Calculated properties

DFT (r2SCAN) predicts that AuCuYCa (space group Amm2) has a Ca 3d projected DOS at the Fermi level (states/eV per Ca atom) of 0.44, an Y 4d projected DOS at the Fermi level (states/eV per Y atom) of 1.15, a Cu 3d projected DOS at the Fermi level (states/eV per Cu atom) of 0.058 and an Au 5d projected DOS at the Fermi level (states/eV per Au atom) of 0.043.
DFT (r2SCAN) predicts that Zn4MgY3 (space group R-3m) has an Y 4d projected DOS at the Fermi level (states/eV per Y atom) of 0.93 and a Zn 3d projected DOS at the Fermi level (states/eV per Zn atom) of 0.012.
DFT (r2SCAN) gives Cd7Th6 (space group Pbam) a Th 6d projected DOS at the Fermi level (states/eV per Th atom) of 0.95, a Th 5f projected DOS at the Fermi level (states/eV per Th atom) of 0.25 and a Cd 4d projected DOS at the Fermi level (states/eV per Cd atom) of 0.013.
r2SCAN+rVV10 predicts that ZrSb (space group P63/mmc) has a Zr 4d projected DOS at the Fermi level (states/eV per Zr atom) of 0.71, a Sb 5s projected DOS at the Fermi level (states/eV per Sb atom) of 0.003 and a Sb 5p projected DOS at the Fermi level (states/eV per Sb atom) of 0.042.
DFT (r2SCAN) predicts that Ga6Fe6Ti (space group Immm) has a Ti 3d projected DOS at the Fermi level (states/eV per Ti atom) of 0.91, a Fe 3d projected DOS at the Fermi level (states/eV per Fe atom) of 0.50, a Ga 4s projected DOS at the Fermi level (states/eV per Ga atom) of 0.031 and a Ga 4p projected DOS at the Fermi level (states/eV per Ga atom) of 0.20.
DFT (r2SCAN) predicts that MgLa6Si2 (space group Immm) has a La 5d projected DOS at the Fermi level (states/eV per La atom) of 0.92, a La 4f projected DOS at the Fermi level (states/eV per La atom) of 0.077 and a Si 3p projected DOS at the Fermi level (states/eV per Si atom) of 0.19.
DFT (r2SCAN) predicts that Ca2PdP3 (space group Fmmm) has a Ca 3d projected DOS at the Fermi level (states/eV per Ca atom) of 0.21, a Pd 4d projected DOS at the Fermi level (states/eV per Pd atom) of 0.21 and a P 3p projected DOS at the Fermi level (states/eV per P atom) of 0.39.
DFT (r2SCAN) predicts that Rh3MnNb2 (space group Cmmm) has a Nb 4d projected DOS at the Fermi level (states/eV per Nb atom) of 0.67, a Mn 3d projected DOS at the Fermi level (states/eV per Mn atom) of 0.44 and a Rh 4d projected DOS at the Fermi level (states/eV per Rh atom) of 0.33.
r2SCAN+U predicts that HgCu2BiLaSr3O10 (space group P1) has a Hg 5d projected DOS at the Fermi level (states/eV per Hg atom) of 0.009 and an O 2p projected DOS at the Fermi level (states/eV per O atom) of 0.12.
DFT (r2SCAN) predicts that ZnPd6Nb (space group P4/mmm) has a Nb 4d projected DOS at the Fermi level (states/eV per Nb atom) of 0.47, a Pd 4d projected DOS at the Fermi level (states/eV per Pd atom) of 0.32 and a Zn 3d projected DOS at the Fermi level (states/eV per Zn atom) of 0.008.
DFT (r2SCAN) gives NiTi4Sb2 (space group I4/mcm) a Ti 3d projected DOS at the Fermi level (states/eV per Ti atom) of 0.73, a Ni 3d projected DOS at the Fermi level (states/eV per Ni atom) of 0.33, a Sb 5s projected DOS at the Fermi level (states/eV per Sb atom) of 0.005 and a Sb 5p projected DOS at the Fermi level (states/eV per Sb atom) of 0.071.
DFT (r2SCAN) predicts that Au2MnMg (space group P4/mmm) has a Mn 3d projected DOS at the Fermi level (states/eV per Mn atom) of 0.36 and an Au 5d projected DOS at the Fermi level (states/eV per Au atom) of 0.058.
DFT (r2SCAN) predicts that InZrCo2 (space group Fm-3m) has a Co 3d projected DOS at the Fermi level (states/eV per Co atom) of 0.27, a Zr 4d projected DOS at the Fermi level (states/eV per Zr atom) of 0.27, an In 5s projected DOS at the Fermi level (states/eV per In atom) of 0.009 and an In 5p projected DOS at the Fermi level (states/eV per In atom) of 0.16.
DFT (r2SCAN) predicts that PbPdLi (space group P63/mmc) has a Pd 4d projected DOS at the Fermi level (states/eV per Pd atom) of 0.22, a Pb 6s projected DOS at the Fermi level (states/eV per Pb atom) of 0.077 and a Pb 6p projected DOS at the Fermi level (states/eV per Pb atom) of 0.55.
DFT (r2SCAN) gives AlAu4Mg (space group C2/m) an Au 5d projected DOS at the Fermi level (states/eV per Au atom) of 0.057 and an Al 3p projected DOS at the Fermi level (states/eV per Al atom) of 0.31.
DFT (r2SCAN) gives WTiB (space group Cmcm) a Ti 3d projected DOS at the Fermi level (states/eV per Ti atom) of 0.61, a W 5d projected DOS at the Fermi level (states/eV per W atom) of 0.46 and a B 2p projected DOS at the Fermi level (states/eV per B atom) of 0.11.
DFT (r2SCAN) predicts that Ti4Ni15Al (space group P4/mmm) has a Ti 3d projected DOS at the Fermi level (states/eV per Ti atom) of 0.085, a Ni 3d projected DOS at the Fermi level (states/eV per Ni atom) of 0.28 and an Al 3p projected DOS at the Fermi level (states/eV per Al atom) of 0.069.
DFT (r2SCAN) predicts that Ta3Cr8Ga (space group P3m1) has a Ta 5d projected DOS at the Fermi level (states/eV per Ta atom) of 0.28, a Cr 3d projected DOS at the Fermi level (states/eV per Cr atom) of 0.59, a Ga 4s projected DOS at the Fermi level (states/eV per Ga atom) of 0.020 and a Ga 4p projected DOS at the Fermi level (states/eV per Ga atom) of 0.058.
DFT (r2SCAN) gives Zn5AuNi6 (space group P2/m) a Ni 3d projected DOS at the Fermi level (states/eV per Ni atom) of 0.40, an Au 5d projected DOS at the Fermi level (states/eV per Au atom) of 0.15 and a Zn 3d projected DOS at the Fermi level (states/eV per Zn atom) of 0.010.
DFT (r2SCAN) gives Sn2FeSc2 (space group C2/m) a Sc 3d projected DOS at the Fermi level (states/eV per Sc atom) of 0.68, a Fe 3d projected DOS at the Fermi level (states/eV per Fe atom) of 0.60, a Sn 5s projected DOS at the Fermi level (states/eV per Sn atom) of 0.010 and a Sn 5p projected DOS at the Fermi level (states/eV per Sn atom) of 0.15.
DFT (r2SCAN) gives TiIrGe (space group Pnma) a Ti 3d projected DOS at the Fermi level (states/eV per Ti atom) of 1.40, an Ir 5d projected DOS at the Fermi level (states/eV per Ir atom) of 0.61, a Ge 4s projected DOS at the Fermi level (states/eV per Ge atom) of 0.013 and a Ge 4p projected DOS at the Fermi level (states/eV per Ge atom) of 0.19.
DFT (r2SCAN) gives Pt3Si (space group I4/mcm) a Pt 5d projected DOS at the Fermi level (states/eV per Pt atom) of 0.20 and a Si 3p projected DOS at the Fermi level (states/eV per Si atom) of 0.071.
DFT (r2SCAN) gives CaLa8Co4 (space group C2/m) a Ca 3d projected DOS at the Fermi level (states/eV per Ca atom) of 0.69, a La 5d projected DOS at the Fermi level (states/eV per La atom) of 0.75, a La 4f projected DOS at the Fermi level (states/eV per La atom) of 0.063 and a Co 3d projected DOS at the Fermi level (states/eV per Co atom) of 0.22.
DFT (r2SCAN) gives NiGa2Al6 (space group Immm) a Ni 3d projected DOS at the Fermi level (states/eV per Ni atom) of 0.23, a Ga 4s projected DOS at the Fermi level (states/eV per Ga atom) of 0.028, a Ga 4p projected DOS at the Fermi level (states/eV per Ga atom) of 0.17 and an Al 3p projected DOS at the Fermi level (states/eV per Al atom) of 0.13.
DFT (r2SCAN) predicts that Ba2Mg3Zn (space group R-3m) has a Ba 5d projected DOS at the Fermi level (states/eV per Ba atom) of 1.88 and a Zn 3d projected DOS at the Fermi level (states/eV per Zn atom) of 0.005.
DFT (r2SCAN) predicts that Pd5HfSc4 (space group P4/mmm) has a Sc 3d projected DOS at the Fermi level (states/eV per Sc atom) of 0.80, a Hf 5d projected DOS at the Fermi level (states/eV per Hf atom) of 1.15 and a Pd 4d projected DOS at the Fermi level (states/eV per Pd atom) of 0.22.
DFT (r2SCAN) predicts that Ni6Zr5Sc (space group Immm) has a Sc 3d projected DOS at the Fermi level (states/eV per Sc atom) of 0.57, a Zr 4d projected DOS at the Fermi level (states/eV per Zr atom) of 0.95 and a Ni 3d projected DOS at the Fermi level (states/eV per Ni atom) of 0.52.
DFT (r2SCAN) predicts that GaZrY2N (space group P4/mmm) has an Y 4d projected DOS at the Fermi level (states/eV per Y atom) of 0.49, a Zr 4d projected DOS at the Fermi level (states/eV per Zr atom) of 0.75, a Ga 4s projected DOS at the Fermi level (states/eV per Ga atom) of 0.006, a Ga 4p projected DOS at the Fermi level (states/eV per Ga atom) of 0.047 and a N 2p projected DOS at the Fermi level (states/eV per N atom) of 0.044.
DFT (r2SCAN) gives Cu3RhPu2 (space group R-3m) a Pu 6d projected DOS at the Fermi level (states/eV per Pu atom) of 0.47, a Pu 5f projected DOS at the Fermi level (states/eV per Pu atom) of 1.43, a Rh 4d projected DOS at the Fermi level (states/eV per Rh atom) of 0.31 and a Cu 3d projected DOS at the Fermi level (states/eV per Cu atom) of 0.097.
DFT (r2SCAN) gives Y5Pt2Au2 (space group Cmce) an Y 4d projected DOS at the Fermi level (states/eV per Y atom) of 0.94, a Pt 5d projected DOS at the Fermi level (states/eV per Pt atom) of 0.11 and an Au 5d projected DOS at the Fermi level (states/eV per Au atom) of 0.066.
DFT (r2SCAN) gives Sn3Cu2La2 (space group Cmcm) a La 5d projected DOS at the Fermi level (states/eV per La atom) of 0.36, a La 4f projected DOS at the Fermi level (states/eV per La atom) of 0.078, a Cu 3d projected DOS at the Fermi level (states/eV per Cu atom) of 0.055, a Sn 5s projected DOS at the Fermi level (states/eV per Sn atom) of 0.016 and a Sn 5p projected DOS at the Fermi level (states/eV per Sn atom) of 0.17.
DFT (r2SCAN) gives Ga4InPd3Sr2 (space group P-4m2) a Sr 4d projected DOS at the Fermi level (states/eV per Sr atom) of 0.57, a Pd 4d projected DOS at the Fermi level (states/eV per Pd atom) of 0.27, an In 5s projected DOS at the Fermi level (states/eV per In atom) of 0.031, an In 5p projected DOS at the Fermi level (states/eV per In atom) of 0.34, a Ga 4s projected DOS at the Fermi level (states/eV per Ga atom) of 0.056 and a Ga 4p projected DOS at the Fermi level (states/eV per Ga atom) of 0.66.